TaPa$_{2}$LiO$_{8}$ in Cmmm / r2SCAN / ΔE$_{hull}$: 99 meV atom⁻¹ / crystal binding energy relative to isolated atoms: 7.13 eV atom⁻¹ / calculated density: 7.92 g/cm^3 / heat of formation with spin-orbit effects included: -3.399 eV atom⁻¹
TiSc$_{3}$Ag$_{3}$S$_{8}$ in R$\bar{3}$m / HSE06 + spin-orbit coupling / undoped Seebeck coefficient at 900 K: 593 μV K⁻¹
AgP$_{3}$S$_{6}$ in P2/c, electrons in the conduction band / r2SCAN + spin-orbit coupling / thermoelectric power at 900 K and a carrier density of 1e+18 cm⁻³: -758 μV K⁻¹ / thermoelectric power at 900 K and a carrier density of 1e+19 cm⁻³: -560 μV K⁻¹ / thermoelectric power at 900 K and a carrier density of 1e+20 cm⁻³: -362 μV K⁻¹ / thermoelectric power at 900 K and a carrier density of 1e+21 cm⁻³: -172 μV K⁻¹
InCuPd$_{2}$ in I4/mmm / PET-OMat-S (machine-learned potential) (remark: without LO-TO splitting) / highest Γ-point phonon frequency: 193 1/cm
GaZnAg$_{3}$ in C2/m / r2SCAN / small-sphere absorption in water over the 400–700 nm range: 15 μm²/μm³ / small-sphere absorption in water over the 700–1350 nm range: 3.8 μm²/μm³
ordered Mg$_{0.5}$Zn$_{2.5}$Ga$_{4}$ in I$\bar{4}$ / r2SCAN / intraband plasma frequency: 3.35 eV / √⟨v_F²⟩: 7.14 ×10⁵ m/s / ρλ: 33.6 ×10⁻¹⁶ Ω m² / plasma frequency along the direction where it is lowest: 3.29 eV / largest principal value of ω$_{p}$: 3.46 eV / resistivity × MFP along the best axis: 31.6 ×10⁻¹⁶ Ω m²
amorphous Fe55B32W13 / r2SCAN (remark: a learned potential made the glass; this method failed its lab check) / lattice thermal conductivity κ$_{L}$ at 300 K: 0.63 W/(m·K)
AuRuSc$_{2}$ in Fm$\bar{3}$m / r2SCAN / 3d orbital population per Sc atom (occupied states): 1.8 / Sc 3d-band center vs. E$_{F}$ (occupied states): -2.44 eV / 4d orbital population per Ru atom (occupied states): 7.6 / Ru 4d-band center vs. E$_{F}$ (occupied states): -2.02 eV / 5d orbital population per Au atom (occupied states): 9.5 / Au 5d-band center vs. E$_{F}$ (occupied states): -5.59 eV
Ru$_{6}$V$_{5}$Mg in Immm / r2SCAN / E$_{f}$: -0.33 eV atom⁻¹
Al$_{2}$Ni$_{5}$Cu in I4/mmm / r2SCAN / atomic volume: 11.1 Å^3/atom
WNb in Cmmm, under 5 GPa pressure / r2SCAN / resistivity ρ at 300 K: 4.7 μΩ-cm
SnCd$_{3}$P$_{2}$Se$_{2}$ in P$\bar{4}$m2 / the study of doping limits (r2SCAN, against HSE06's band edges) / n-type doping limit (E$_{CBM}$ − E$_{F}$): -0.54 eV
Sn$_{2}$Ru$_{3}$Sc in P$\bar{3}$m1 / r2SCAN / shear modulus of elasticity: 102 GPa / tensile modulus: 260 GPa / Poisson ratio: 0.27 / calculated density: 9.97 g/cm^3 / bulk modulus −V(∂P/∂V): 190 GPa / universal anisotropy: 0.02
Sr2Au2Al in C2/c / r2SCAN / ε$_{1}$ at 633 nm: -9.6 / ε$_{2}$ at 633 nm: 11
Pb$_{3}$Sn$_{3}$C$_{4}$Ge$_{2}$ in Cm / r2SCAN / calculated density: 7.699 g/cm^3 / mean nearest-neighbour distance: 2.298 angstrom / unit-cell parameter a: 6.777 angstrom / unit-cell parameter b: 11.74 angstrom / unit cell dimension c: 6.777 angstrom / β (conventional cell): 110.4 degrees
Hf2SiGe3 in C2 / LDA (remark: doubtful: it includes the strain energy of another functional's geometry) / E$_{f}$: -0.54 eV atom⁻¹
Sc$_{3}$P$_{2}$Se in I4/mmm / r2SCAN / principal EFG component V$_{zz}$ at the P site: -0.52 ×10²¹ V/m² / asymmetry parameter η of the P EFG tensor: 0.00
V$_{2}$ScYO$_{8}$ in I$\bar{4}$ / OFR2 / atomic volume: 11.0 Å^3/atom
Ru$_{4}$OsCrTa$_{6}$ in Immm, at the lattice parameters of V$_{6}$CrOsRu$_{4}$ / HSE06 / DOS near E$_{F}$ (about ±0.4 eV): 0.474 states/eV per atom
ordered GaP$_{0.2}$As$_{0.8}$ in R$\bar{3}$m / PET-OMAD-S (machine-learned potential) (remark: without LO-TO splitting) / highest Γ-point phonon frequency: 198 1/cm
interfacial F interstitial, PtSi(001) on Si(001), 0.84 × 10¹⁴ atoms per square centimeter / HSE06 (remark: another sort of site lies lower; an idealized interface; the same calculation in r2SCAN failed its lab check) / segregation energy from bulk Si: -1.88 eV / segregation energy E$_{seg}$ from the PtSi interior: -2.80 eV / partitioning energy (bulk PtSi minus bulk Si): 0.92 eV / change in n-type Schottky barrier height (doped − undoped): -0.07 eV
SrPtCu in Imma / r2SCAN / intraband plasma frequency: 3.48 eV / √⟨v_F²⟩: 6.12 ×10⁵ m/s / ρλ: 26.1 ×10⁻¹⁶ Ω m² / plasma frequency along the direction where it is lowest: 3.38 eV / largest principal value of ω$_{p}$: 3.60 eV / resistivity × MFP along the best axis: 24.5 ×10⁻¹⁶ Ω m²
C$_{4}$H$_{12}$Ag$_{2}$N$_{4}$O$_{8}$Pt in P2$_{1}$/c, under 0.5 GPa pressure / DD-RSH-CAM / theoretical VBM–CBM gap: 5.19 eV
InMo3Se3 in P63/m / r2SCAN / mean In Bader volume: 28.3 Å3 / mean Mo Bader volume: 14.5 Å3 / mean Se Bader volume: 29.2 Å3